{"compound": "tetragonal TlGaSe2", "space_group": "I4/mcm", "method": "MACE-MPA-0 (machine-learned potential)", "conventional cell volume (16 atoms) [Å³]": 448.1, "volume per atom [Å³]": 28.00}
{"compound": "HgZnSeTe", "space_group": "P-4m2", "method": "DFT (r2SCAN)", "unit-cell volume (8 atoms) [Å³]": 230.8, "volume per atom [Å³]": 28.85}
{"compound": "tetragonal Be8BC3H", "space_group": "P4mm", "method": "DFT (r2SCAN)", "conventional cell volume [Å³]": 86.58, "number of formula units Z": 1}
{"compound": "KNa4CuO2Se", "space_group": "P4/mmm", "method": "hybrid DFT (HSE06)", "volume of the conventional unit cell [Å³]": 188.7, "number of atoms in the cell": 9}
{"compound": "cubic Ba4AsTe3", "space_group": "Pm-3m", "method": "PET-MAD-S 1.6 (machine-learned potential)", "unit-cell volume (Z = 1) [Å³]": 337.9}
{"compound": "trigonal MoReS2Se2", "space_group": "P3m1", "method": "rev-vdW-DF2", "cell volume [Å³]": 113.1, "number of formula units Z": 1}
{"compound": "tetragonal Rh6IrPd", "space_group": "P4/mmm", "method": "DFT (r2SCAN)", "cell volume V [Å³]": 111.3, "number of atoms in the cell": 8}
{"compound": "triclinic CsSrSi2NH6F22", "space_group": "P1", "method": "DFT (r2SCAN)", "volume of the conventional unit cell [Å³]": 436.3, "number of formula units Z": 1}
{"compound": "tetragonal TaCuGa2", "space_group": "P4/mmm", "method": "AM05", "unit-cell volume (4 atoms) [Å³]": 57.39, "volume per atom [Å³]": 14.35}
{"compound": "monoclinic CaU2O6", "space_group": "C2/c", "method": "DFT (r2SCAN)", "cell volume (Z = 4) [Å³]": 466.9, "volume per atom [Å³]": 12.97}
{"compound": "tetragonal CoNiSi4", "space_group": "P4/mmm", "method": "SevenNet-0 (machine-learned potential)", "conventional cell volume (Z = 1) [Å³]": 78.55}
{"compound": "tetragonal BaMgO2", "space_group": "P4/nmm", "method": "MACE-MPA-0 (machine-learned potential)", "unit cell volume [Å³]": 126.3, "number of atoms in the cell": 8, "volume per atom [Å³]": 15.79}
{"compound": "Ta2Rh2In", "space_group": "I4/mmm", "method": "PET-OMAD-S (machine-learned potential)", "unit cell volume (10 atoms) [Å³]": 165.8, "volume per atom [Å³]": 16.58}
{"compound": "orthorhombic Hf5Ir6Zn", "space_group": "Immm", "method": "DFT (r2SCAN)", "cell volume V (24 atoms) [Å³]": 402.5, "volume per atom [Å³]": 16.77}
{"compound": "orthorhombic La4Te3SeCl4", "space_group": "Fmm2", "method": "SevenNet-0+D3(BJ) (machine-learned potential)", "cell volume (Z = 4) [Å³]": 1607}
{"compound": "monoclinic ordered KTe0.5Se1.5", "space_group": "P21/c", "method": "r²SCAN+rVV10", "cell volume (24 atoms) [Å³]": 828.0}